Computed values

r2SCAN+rVV10 gives CsHf2Br9 [P2/c] an elastic constant (C46) of -0.4 GPa.
r2SCAN gives Y4Al3Sn [Pmm2] an elastic constant (C11) of 119 GPa, an elastic constant (C12) of 52.3 GPa, an elastic constant (C13) of 30.6 GPa, an elastic constant (C22) of 95.9 GPa, an elastic constant (C23) of 41.3 GPa and an elastic constant (C33) of 144 GPa.
r2SCAN gives HfCuAl2 [P4/mmm] an elastic constant (C11) of 209 GPa, an elastic constant (C12) of 91.7 GPa, an elastic constant (C13) of 75.9 GPa, an elastic constant (C33) of 215 GPa, an elastic constant (C44) of 101 GPa and an elastic constant (C66) of 88.6 GPa.
r2SCAN+rVV10 predicts that SrCa2Te3 [Immm] has an elastic constant (C44) of 18.6 GPa, an elastic constant (C55) of 39.9 GPa and an elastic constant (C66) of 18.8 GPa.
r2SCAN gives CaRuRh2Ga4 [R-3m] an elastic constant (C11) of 234 GPa, an elastic constant (C12) of 100 GPa, an elastic constant (C13) of 52.7 GPa, an elastic constant (C33) of 120 GPa, an elastic constant (C44) of 54.6 GPa and an elastic constant (C14) of -24.7 GPa.
r2SCAN gives La2CoPt [Amm2] an elastic constant (C44) of 21.1 GPa, an elastic constant (C55) of 28.5 GPa and an elastic constant (C66) of 24.8 GPa.
r2SCAN+rVV10 gives La2GeSb [Cmcm] an elastic constant (C44) of 16.4 GPa, an elastic constant (C55) of 73.2 GPa and an elastic constant (C66) of 24.9 GPa.
r2SCAN+U and HSE06 predicts that ZnCoFe4O8 [F-43m] has an elastic constant (C11) of 252 GPa, an elastic constant (C12) of 151 GPa and an elastic constant (C44) of 94.7 GPa.
r2SCAN gives Bi2CuVO7 [P-1] an elastic constant (C11) of 179 GPa, an elastic constant (C12) of 79.4 GPa, an elastic constant (C13) of 56.5 GPa, an elastic constant (C22) of 152 GPa, an elastic constant (C23) of 54.6 GPa and an elastic constant (C33) of 78.5 GPa.
r2SCAN predicts that ZrNi15Sn4 [P4/mmm] has an elastic constant (C11) of 266 GPa, an elastic constant (C12) of 149 GPa, an elastic constant (C13) of 146 GPa, an elastic constant (C33) of 267 GPa, an elastic constant (C44) of 111 GPa and an elastic constant (C66) of 106 GPa.
r2SCAN predicts that half-Heusler TaPtGa has an elastic constant (C11) of 264 GPa, an elastic constant (C12) of 159 GPa and an elastic constant (C44) of 103 GPa.
r2SCAN predicts that Y3RhIr2Zn2In [Amm2] has an elastic constant (C44) of 32.5 GPa, an elastic constant (C55) of 50.3 GPa and an elastic constant (C66) of 55.3 GPa.
r2SCAN gives MgGa8Al2 [P-1] an elastic constant (C11) of 92.7 GPa, an elastic constant (C12) of 47.0 GPa, an elastic constant (C13) of 54.4 GPa, an elastic constant (C22) of 65.4 GPa, an elastic constant (C23) of 47.3 GPa and an elastic constant (C33) of 66.8 GPa.
r2SCAN predicts that CoSnSb [F-43m] has an elastic constant (C11) of 177 GPa, an elastic constant (C12) of 68.6 GPa and an elastic constant (C44) of 16.2 GPa.
r2SCAN predicts that Al5As3Se3 [Pmm2] has an elastic constant (C11) of 118 GPa, an elastic constant (C12) of 13.6 GPa, an elastic constant (C13) of 35.8 GPa, an elastic constant (C22) of 110 GPa, an elastic constant (C23) of 34.4 GPa and an elastic constant (C33) of 79.0 GPa.
r2SCAN+rVV10 predicts that Au2In2Se3S [C2] has an elastic constant (C44) of 14.9 GPa, an elastic constant (C55) of 8.4 GPa, an elastic constant (C66) of 25.7 GPa, an elastic constant (C15) of -1.0 GPa, an elastic constant (C25) of 6.9 GPa and an elastic constant (C35) of 2.1 GPa.
r2SCAN gives KEuP4O12 [P21] an elastic constant (C11) of 95.0 GPa, an elastic constant (C12) of 16.8 GPa, an elastic constant (C13) of 36.5 GPa, an elastic constant (C22) of 90.8 GPa, an elastic constant (C23) of 30.4 GPa and an elastic constant (C33) of 106 GPa.
r2SCAN+U gives La2ZnCoO6 [R-3] an elastic constant (C11) of 250 GPa, an elastic constant (C12) of 143 GPa, an elastic constant (C13) of 120 GPa, an elastic constant (C33) of 287 GPa, an elastic constant (C44) of 62.8 GPa and an elastic constant (C14) of 8.0 GPa.
r2SCAN predicts that AgSbSe2 [C2/c] has an elastic constant (C44) of 8.8 GPa, an elastic constant (C55) of 16.0 GPa, an elastic constant (C66) of 14.5 GPa, an elastic constant (C15) of -0.7 GPa, an elastic constant (C25) of 3.0 GPa and an elastic constant (C35) of -8.2 GPa.
r2SCAN+U gives LaY3Ti4O12 [Pm] an elastic constant (C11) of 286 GPa, an elastic constant (C12) of 114 GPa, an elastic constant (C13) of 156 GPa, an elastic constant (C22) of 258 GPa, an elastic constant (C23) of 155 GPa and an elastic constant (C33) of 275 GPa.
r2SCAN gives BaAl2O4 [Pnma] an elastic constant (C44) of 21.0 GPa, an elastic constant (C55) of 81.3 GPa and an elastic constant (C66) of 52.3 GPa.
r2SCAN gives HfZnAl [Imma] an elastic constant (C11) of 254 GPa, an elastic constant (C12) of 70.7 GPa, an elastic constant (C13) of 68.2 GPa, an elastic constant (C22) of 246 GPa, an elastic constant (C23) of 48.7 GPa and an elastic constant (C33) of 259 GPa.
r2SCAN gives La3Ru2Sn7 [Cmmm] an elastic constant (C44) of 28.8 GPa, an elastic constant (C55) of 40.4 GPa and an elastic constant (C66) of 26.0 GPa.
r2SCAN gives K3EuV2O8 [P21/m] an elastic constant (C11) of 83.0 GPa, an elastic constant (C12) of 17.6 GPa, an elastic constant (C13) of 26.1 GPa, an elastic constant (C22) of 89.4 GPa, an elastic constant (C23) of 26.9 GPa and an elastic constant (C33) of 116 GPa.